Calculated properties

With PBEsol, we obtain for Cs3KS2 (P-4m2) a cell volume V of 244.8 Å³ and a number of atoms in the cell of 6. With N12, we obtain for Ca<sub>2</sub>PdCuAl<sub>4</sub> (Amm2) a cell volume V of 296.7 Å³, a number of atoms in the cell of 16 and a volume per atom of 18.54 Å³. With PBEsol, we obtain for SnO<sub>2</sub> (stannic oxide) (P3<sub>2</sub>21) a cell volume V of 148.1 Å³ and a number of atoms in the cell of 9. Calculations on Pb3SSeTe (P3m1) with PBE yield a cell volume V (6 atoms) of 184.1 Å³.